Computed values

With r2SCAN with HSE06 band edges, we obtain for an O vacancy (V_O) in rhombohedral PtMgSr₃O₆ (R3̄c, rhombohedral) (remark: further charges may be stable) an ε(2+/+) − E_v of 0.41 eV, an E_c − ε(2+/+) of 4.08 eV, an ε(+/0) − E_v of 1.43 eV and an E_c − ε(+/0) of 3.06 eV.
Calculations on a (100)-oriented surface of orthorhombic La₃B₂N₄ (Immm, orthorhombic) (film thickness 7.2 Å) with DFT-HSE06 (remark: doubtful: it includes the strain energy of another functional's geometry) yield a surface formation energy of 1.34 J/m^2.
With r2SCAN+rVV10, we obtain for triclinic SnAg₂BaSeS₃ (P1, triclinic) a 24 component of the elastic stiffness tensor in Voigt notation of 4.8 GPa, a 25 component of the elastic stiffness tensor in Voigt notation of -4.2 GPa, a 26 component of the elastic stiffness tensor in Voigt notation of -6.1 GPa, a 34 component of the elastic stiffness tensor in Voigt notation of 6.6 GPa, a 35 component of the elastic stiffness tensor in Voigt notation of -7.4 GPa and a 36 component of the elastic stiffness tensor in Voigt notation of -4.4 GPa.
Calculations on cubic ZrRu(100) on top of tetragonal GeO₂(100) with r2SCAN+rVV10 yield a d_min (film–substrate) of 1.93 Å and an interface dipole Δ of -1.59 eV.
Calculations on trigonal Zn₈NbTi₃ (P3m1, trigonal) with PBEsol+DMFT yield a largest screened d-shell local moment in the paramagnetic phase of 0.841 μB, a largest unscreened (instantaneous) d-shell local moment of 1.884 μB and a quasi-particle mass in units of the bare band mass of 1.536.
With DFT-r2SCAN, we obtain for monoclinic ZnAgCa₂ (P2₁/m, monoclinic) a calculated band gap E_g of 0.00 eV.
Calculations on rhombohedral Pd₃Li₄Si (R32, rhombohedral) with DFT-r2SCAN yield a reflectivity at 450 nm of 51 %, a reflectivity at 550 nm of 49 %, a reflectivity at 633 nm of 53 % and a reflectivity at 650 nm of 54 %.
With DFT-r2SCAN, we obtain for hexagonal Zn₃Pd₂NiZr₃ (P6̄2m, hexagonal) a N(E_F) of 0.70 per eV per atom.
Calculations on an amorphous SiO₂/HfO₂ gate stack with 75% Sc–25% Na oxide dipole layer with DFT-r2SCAN (remark: a learned potential made the glass) yield a ΔVt of -0.631 V, a thickness increase of 1.94 Å and an energy per cation relative to the crystalline oxide of -0.210 eV.
Calculations on a (100)-oriented surface of orthorhombic C₂ON₂ (Pbcn, orthorhombic) with DFT-r2SCAN yield a surface ionization potential of 9.00 eV.
With DFT-r2SCAN, we obtain for monoclinic AgLa₃O₆ (P2/m, monoclinic) a static ε_r of 19.0.
With DFT-PBEsol, we obtain for a (111)-oriented surface of antiperovskite Co₃MgC a work function of 4.78 eV.
Calculations on the Te 3d5/2 XPS peak of tetragonal In₂TeS₂ (I4₁md, tetragonal) with DFT-HSE06 yield a core-electron binding energy (CEBE) measured from the VB top of 568.47 eV.
Calculations on conduction-band electrons in rhombohedral cadmium(II) selenide (R3m, rhombohedral) with r2SCAN + SOC yield an absolute Seebeck coefficient S(T = 600 K) at doping level N = 1e+18 cm⁻³ of -296 μV K⁻¹ and an absolute Seebeck coefficient S(T = 600 K) at doping level N = 1e+19 cm⁻³ of -127 μV K⁻¹.
With DFT-r2SCAN, we obtain for a (102)-oriented surface of tetragonal Fe₅B₂P (I4/mcm, tetragonal) a surface formation energy of 2.11 J/m^2.
Calculations on hexagonal TaB₂(101̄1) on top of tetragonal Bi₂O₂Te(112) with r2SCAN+rVV10 (remark: this method failed a lab check: work of separation) yield a work of separation (WoS) of 0.92 J/m^2.